Within PET-OMAD-S (machine-learned potential), Hf2TaCo9 in R-3m (biaxially strained by +0.75% in the (0001) plane) is found to have a mean atomic volume of 12.3 Å3/atom. Within DFT (r2SCAN), SrVHTeO6 in P21/c is found to have a 5p orbital population per Te atom (occupied states) of 1.9, an occupied Te 5p band centre relative to the VBM of -3.90 eV, a 2p orbital population per O atom (occupied states) of 4.9 and an occupied O 2p band centre relative to the VBM of -2.13 eV. Within r2SCAN+U+rVV10, Rb2MnCl4 in I4/mmm is found to have an energy above the convex hull of 0.0 meV atom⁻¹ and a crystallographic density D_x of 3.02 g/cm³. When it is measured, the density is 2.97 g/cm³ (K2NiF4 type, immersion). Within DFT (r2SCAN), Ta5Nb2Pt in C2/m is found to have a N_5d(E_F) of Ta in states/(eV·Ta atom) of 0.69, a N_4d(E_F) of Nb in states/(eV·Nb atom) of 0.75 and a N_5d(E_F) of Pt in states/(eV·Pt atom) of 0.30. double perovskite NaLaMgWO6 in C2/m was studied in r2SCAN shifted to the HSE06 gap, where its refractive index extrapolated to infinite wavelength equals 2.05, its ion-clamped dielectric constant equals 4.19, its n(589 nm) equals 2.10, its birefringence Δn at long wavelengths equals 0.058, its optical anisotropy Δn (589 nm) equals 0.066 and its V-number equals 29. Within DFT (r2SCAN), Gd2TiMoO8 in I-4 is found to have an average atomic basin volume of gadolinium from Bader analysis of 13.8 Å³, an average atomic basin volume of titanium from Bader analysis of 7.7 Å³, an average atomic basin volume of molybdenum from Bader analysis of 9.4 Å³ and an average atomic basin volume of oxygen from Bader analysis of 13.2 Å³. KCdAu3(CN)6 in P312 was studied in DFT (r2SCAN), where its electron effective mass in the ab plane equals 0.28 m0 and its electron mass parallel to the c-axis equals 2.3 m0. Within DFT (r2SCAN), a substitutionally disordered alloy of Ru0.133Al0.867P in F-43m is found to have a formation energy per atom of -0.60 eV per atom. Within r2SCAN+rVV10, Rb2PaI5Cl in I4mm is found to have a 4p orbital population per Rb atom (occupied states) of 6.0, an occupied Rb 4p band centre relative to the VBM of -11.88 eV, a 6d orbital population per Pa atom (occupied states) of 2.4, a 5f orbital population per Pa atom (occupied states) of 1.9, an occupied Pa 5f band centre relative to the VBM of -1.06 eV and a 5p orbital population per I atom (occupied states) of 5.3. Within DFT (r2SCAN), La3PdZn2 in P4/mmm is found to have a perceptual lightness L* of 80, a CIELAB a* of -3, a yellowness (b*) of 1 and a chroma in the CIE L*a*b* colour space of 3. Within r2SCAN+rVV10 shifted to the HSE06 gap, GaAl3Sb4 in P-43m is found to have a refractive index extrapolated to infinite wavelength of 3.25, an ion-clamped dielectric constant of 10.6, a n(589 nm) of 3.89, a direct optical absorption onset E_onset at 1 μm⁻¹ of 1.46 eV, a calculated E_onset − E_g of 0.33 eV and a direct optical absorption onset E_onset at 10 μm⁻¹ of 2.52 eV. NbWAl6 in P4/mmm was studied in DFT (r2SCAN), where its incompressibility equals 147 GPa. Within DFT (r2SCAN), Mg2IrCu in Fm-3m is found to have an incompressibility of 115 GPa. K2WCl2F4 in C2/m was studied in r2SCAN+U, where its minimum tungsten–fluorine bond distance d_min equals 1.95 Å, its minimum tungsten–chlorine bond distance d_min equals 2.45 Å and its minimum potassium–fluorine bond distance d_min equals 2.73 Å. Within r2SCAN+rVV10, K2GaAlSe4 in I-4 is found to have a mean atomic volume of 28.0 Å3/atom. Within RPA@PBEsol, NbMnRhAl in F-43m (remark: doubtful: it includes the strain energy of another functional's geometry) is found to have a formation energy per atom of -0.52 eV per atom. Ba3MnO4 in R-3c was studied in DFT (r2SCAN), where its crystallographic density D_x equals 5.839 g/cm³, its average nearest-neighbor distance ⟨d_NN⟩ equals 2.272 Å, its unit-cell edge length a equals 7.846 Å, its lattice constant c equals 16.99 Å and its average Mn-site bond length (3 nearest neighbors) equals 1.815 Å. La4O2Te3S in Cm was studied in DFT (r2SCAN), where its formation energy per atom equals -2.62 eV per atom. Ca2Bi2AlBO8 in Cm was studied in DFT (r2SCAN) (remark: doubtful), where its directionally averaged hole effective mass (harmonic mean) equals 2.950 m0. Sb substituting for Te in HfTiSe3Te in P3m1 (1 in 4) was studied in r2SCAN+D3(BJ), where its substitutional energy equals 1.35 eV. Within DFT-LDA, PbZrO3 in R-3c (remark: doubtful: it includes the strain energy of another functional's geometry) is found to have a formation energy per atom of -2.79 eV per atom. RbKGeSeS2 in C2/m was studied in r2SCAN+rVV10, where its EFG V_zz (Rb) equals 2.70 ×10²¹ V/m², its EFG asymmetry (Rb) equals 0.18, its magnitude of the Rb quadrupole coupling constant equals 8.72 MHz, its Rb NQR frequency ν_NQR (highest line) equals 4.38 MHz, its EFG V_zz (K) equals 0.99 ×10²¹ V/m² and its EFG asymmetry (K) equals 0.07. Within DFT (r2SCAN), NaRuO2F2 in P2_1/c is found to have a net spin moment of 0.00 μB per atom. Within DFT (r2SCAN), Sc4IrPd2Zn in R-3m is found to have a N_3d(E_F) of Sc in states/(eV·Sc atom) of 0.53, a N_5d(E_F) of Ir in states/(eV·Ir atom) of 0.22, a N_4d(E_F) of Pd in states/(eV·Pd atom) of 0.24 and a N_3d(E_F) of Zn in states/(eV·Zn atom) of 0.009. Ti2MnNiRh2Al2 in P-4m2 was studied in DFT (r2SCAN), where its plasma frequency ω_p equals 3.23 eV, its √⟨v_F²⟩ equals 3.87 ×10⁵ m/s, its resistivity–mean free path product (ρλ) equals 19.2 ×10⁻¹⁶ Ω m², its lowest Drude plasma frequency equals 3.07 eV, its plasma frequency along the direction where it is highest equals 3.53 eV and its ρ × λ (best axis) equals 16.0 ×10⁻¹⁶ Ω m². Within r2SCAN+rVV10, Li4In7AlGe4Sb4 in R3m is found to have a crystallographic density D_x of 5.27 g/cm³ and a cohesive energy (E_coh) of 3.07 eV per atom. BaCu3Ti4O12 in Im-3 was studied in DFT (r2SCAN), where its energy above the convex hull equals 87 meV atom⁻¹, its cohesive energy (E_coh) equals 5.84 eV per atom and its crystallographic density D_x equals 5.64 g/cm³. Rb2PbZnO4 in I-4 was studied in DFT (r2SCAN), where its EFG V_zz (Pb) equals 11.9 ×10²¹ V/m², its EFG asymmetry (Pb) equals 0.00, its EFG V_zz (Zn) equals 4.52 ×10²¹ V/m², its EFG asymmetry (Zn) equals 0.00, its magnitude of the Zn quadrupole coupling constant equals 13.3 MHz and its Zn NQR frequency ν_NQR (highest line) equals 4.00 MHz. Within r2SCAN+rVV10, Ba4P2S in Fd-3m is found to have a m*_DOS (electrons) of 0.49 m0, an effective density of states in the conduction band at 300 K of 8.5e+18 cm⁻³, a CB1–CB2 separation of 0.45 eV, an effective mass of holes of 5.4 m0, a density of states effective mass of holes of 7.4 m0 and an effective DOS N_v (T = 300 K) of 5e+20 cm⁻³. Within r2SCAN+rVV10, F-43m TmNiSb(100) on P3m1 CuScS2(11-20) is found to have a work of separation of 1.98 J m⁻², a shortest film–substrate distance of 2.25 Å and an interface dipole barrier of -0.458 eV. YTa3N6 in P2_1/m was studied in HSE06 with spin–orbit coupling, where its ratio of electrical conductivity to relaxation time at 600 K without doping equals 1.8e-05 ×10¹⁸ per Ω m s and its ratio of electrical conductivity to relaxation time at 900 K without doping equals 0.0022 ×10¹⁸ per Ω m s. Within CHGNet 0.3.0 (machine-learned potential), Pt4AgTiCu4 in Pmmm (biaxially strained by -3% in the (100) plane) (remark: without LO-TO splitting) is found to have a highest-frequency Γ mode without LO–TO splitting of 214 cm⁻¹.